Computed values

1. WZrGe2 in P-6m2, fixed WTiGe2 cell: HSE06 mean Fermi velocity 5.281 10⁵ m/s
2. V2MoRu in Fm-3m: PBEsol+SOC (remark: doubtful) mean Fermi velocity 2.999 10⁵ m/s
3. LaInZnSn in Pmmm: LDA (remark: doubtful) mean Fermi velocity 6.050 10⁵ m/s
4. Ti3Au in I4/mmm, fixed Ti3Cu cell: optB88-vdW (remark: doubtful) mean Fermi velocity 1.913 10⁵ m/s